Calculated properties

formula  symmetry  case  theory  remark  result  expt.
TaCu2Zn3  P4/mmm  -  r2SCAN  -  shear modulus μ 65.4 GPa; modulus of elasticity 171 GPa; Poisson's ratio σ 0.31; mass per unit volume 10.3 g/cm³; bulk modulus −V(∂P/∂V) 148 GPa; A^U 1.7  -
AcLiPuTe3  #11  -  r2SCAN+rVV10  -  main component V_zz of the EFG tensor at Li 0.028 ×10²¹ V/m²; electric field gradient asymmetry η at the lithium nucleus 0.50; modulus of the lithium nuclear quadrupole coupling e²Qq/h 0.027 MHz; highest NQR transition frequency for Li 0.014 MHz; main component V_zz of the EFG tensor at Ac -11.5 ×10²¹ V/m²; electric field gradient asymmetry η at the actinium nucleus 0.30  -
Mg15ZnO16  P4/mmm  at 300 K  r2SCAN  -  lattice thermal conductivity (k_L) 26 W/(m K); κ_L (isotopically pure) 27 W/(m K); lattice thermal conductivity of a polycrystal with 100 nm grains 14 W/(m K); lattice thermal diffusivity α_L 7.8 mm²/s; C_V 3.30 MJ/(m³ K); heat-capacity-weighted relative anharmonic linewidth (% of phonon frequency) 0.89  -
N4Ti6Zn  #63  -  r2SCAN with the coupling to phonons  -  r2SCAN electronic specific heat coefficient γ, including any spin-orbit correction 18.26 mJ/(mol K²)  -
Mg2O3V  #71  at a temperature of 300 K  r2SCAN+U  -  lattice thermal conductivity (k_L) 35 W/(m K); κ_L (isotopically pure) 37 W/(m K); lattice thermal conductivity of a polycrystal with 100 nm grains 19 W/(m K); lattice thermal diffusivity α_L 11 mm²/s; C_V 3.27 MJ/(m³ K); heat-capacity-weighted relative anharmonic linewidth (% of phonon frequency) 0.64  -
wurtz-stannite CdCu2S4Sn  -  antisite tin on the copper sublattice (Sn(Cu)), under the most favorable growth conditions for the defect  r2SCAN with HSE06 band edges  further charges may be stable  defect formation energy at mid-gap 1.50 eV  -
C22H14N8O14  #2  -  r2SCAN+rVV10 shifted to the HSE06 gap  -  E_onset (direct absorption, α = 1/μm) 2.89 eV; calculated blueshift of the absorption onset from the bandgap 0.07 eV; E_onset (direct absorption, α = 10/μm) 2.93 eV; coefficient of direct absorption for 589 nm light 0.00 per μm; maximum theoretical PV efficiency for a 0.5-micrometer-thick absorber (direct absorption only) 5.8 %  -
α-PbO  P4/nmm  interstitial Pb, in the growth that favours it most  r2SCAN+rVV10 with HSE06 band edges  further charges may be stable  defect formation energy at mid-gap 3.28 eV  -
O5Ta2  #59  under 5 GPa pressure  HSE06  -  longest Ta bond length in the first coordination shell 2.183 Å; volume change -2.132 %  -
ZnIn2Se2S2  P1  N on Se's site, site 1a at 0.13 0.64 0.73  r2SCAN+rVV10 with HSE06 band edges  -  number of unpaired electrons (q = 0) 1; number of unpaired electrons (q = -1) 0.00  -
spinel MgS4Y2  -  sulfur self-interstitial (S(i))  r2SCAN with HSE06 band edges  -  ZPL of the conduction-band-to-defect transition (initial charge state +1) 2.04 eV; Franck-Condon shift d_FC for capture of an electron by a center of charge +1 0.55 eV; emission peak energy for radiative electron capture in charge state +1 1.50 eV; 300 K emission peak width (FWHM) for capture of a CBM electron by the +1 charge state 0.42 eV  -
IrGe4 (0001) (P3_121) covered by V (110) (Im-3m)  -  -  r2SCAN+rVV10  -  work of separation 3.89 J/m2; minimum interfacial distance 2.44 Å; V_CPD 0.436 eV  -
AuF2  Cmce  -  r2SCAN+rVV10  -  B_0 52 GPa  -
Ni3Yb  #166  -  r2SCAN  -  Yb spin moment magnitude (with SOC) 0.25 Bohr magnetons; total m_s (with SOC) 1.29 μB per formula unit  -
InNaS2  #166  -  r2SCAN  -  electron Fröhlich coupling constant 1.46; binding energy of the electron polaron 55 meV; e⁻ polaron eff. mass 0.56 m_0; valence-band Fröhlich constant 2.36; stabilisation energy of the hole polaron 90 meV; hole-polaron mass m_pol 1.7 m_0  -
ordered W0.5Mo0.5AlN2  #156  (11-20) facet, 6.0 Å thin film  HISS  -  calculated minimum direct band gap 1.169 eV  -
amorphous Dy0.9Zr0.1O1.55 on InSb  -  -  r2SCAN with hybrid band edges  a learned potential made the glass; this method failed its lab check; 4f levels left out  electron tunneling barrier 2.886 eV; hole tunneling barrier 2.437 eV  -
Hf4S5  #31  -  r2SCAN+rVV10  -  formation energy from the elements -1.74 eV atom⁻¹  -
GeLi2O3  #36  oxygen self-interstitial (O(i))  r2SCAN with HSE06 band edges  -  ZPL position for hole capture by a center of charge -1 3.24 eV; Franck–Condon shift for hole capture at charge -1 2.25 eV; average phonon energy for hole capture in charge state -1 27 meV; lower-bound Huang-Rhys factor for capture of a hole by the defect with charge -1 84.6; classical barrier ΔE_b for non-radiative hole capture in the -1 charge state 0.11 eV; free-to-bound emission peak (radiative hole capture, initial q = -1) 0.99 eV  -
Au2InSb  #187  -  r2SCAN  -  imaginary part of the interband dielectric function at 0.5 eV 49; imaginary part of the interband dielectric function at 0.75 eV 50; imaginary part of the interband dielectric function at 1 eV 33; imaginary part of the interband dielectric function at 1.25 eV 33; imaginary part of the interband dielectric function at 1.5 eV 35; imaginary part of the interband dielectric function at 2 eV 32  -
Ag2Cl6IrRb  #148  -  r2SCAN+rVV10  -  main component V_zz of the EFG tensor at Rb -2.23 ×10²¹ V/m²; electric field gradient asymmetry η at the rubidium nucleus 0.00; modulus of the rubidium nuclear quadrupole coupling e²Qq/h 7.19 MHz; highest NQR transition frequency for Rb 3.59 MHz; main component V_zz of the EFG tensor at Ag 4.39 ×10²¹ V/m²; electric field gradient asymmetry η at the silver nucleus 0.00  -
platinum substitution for titanium at the TiN(001)/InP(001) interface  -  impurity sheet density 0.72×10¹⁴ cm⁻²  r2SCAN  the Fermi level reaches a band edge; an idealized interface; this method failed its lab check on Si and Ge  Δφ_Bn, doped minus clean interface -0.13 eV  -
ordered Ga0.2Al0.8N  #44  -  PET-OMat-S+D3(BJ) (machine-learned potential)  -  formation energy from the elements -1.35 eV atom⁻¹  -
Ca5Pd4Rh  #123  (110) facet, 7.4 Å thin film  SevenNet-0 (machine-learned potential)  -  surface formation energy 0.64 J/m2  -
CaF2  Fm-3m  vacancy of Ca next to a vacancy of F  r2SCAN  -  (0/-) acceptor level above the valence band 0.53 eV; (-/2-) double acceptor level above the valence band 7.75 eV  -
LaPdPtAl  P-6m2  -  r2SCAN  -  modulus of the aluminum nuclear quadrupole coupling e²Qq/h 12.1 MHz; highest NQR transition frequency for Al 3.63 MHz  -
ScOsH5  Cmcm  -  HSE06  -  calculated smallest valence-to-conduction band separation at the same k-point 2.31 eV; calculated E_g^SOC 1.98 eV; calculated minimum direct band gap with spin-orbit coupling 2.16 eV  -
InP (110) (F-43m) covered by CdS (110) (F-43m)  -  -  r2SCAN+rVV10  -  work of separation 1.39 J/m2; minimum interfacial distance 2.52 Å; potential step due to the interface dipole 0.196 eV  -
BaMoO4  #141  (101) facet, outermost layer O, subsurface Mo, O and 2 O, from the bulk band edges  HSE06  -  surface IP 9.77 eV  -
Al (111) in contact with Al2O3 (01−12) (corundum type)  -  -  r2SCAN+rVV10 with HSE06 band edges  -  n-type SBH 3.14 eV  Al on Al2O3: Schottky barrier for electrons = 1.92 eV (film, interface of oxide with deposited Al counterelectrode, internal photoemission)
Ru7Rh5  P-6m2  -  PBEsol  -  formation energy from the elements 0.00 eV atom⁻¹  -
AgGaP4Sn2  #82  -  r2SCAN  -  mass per unit volume 4.77 g/cm³; E_compound − E_competing phases 39 meV/atom; atomisation energy per atom 3.36 eV atom⁻¹  -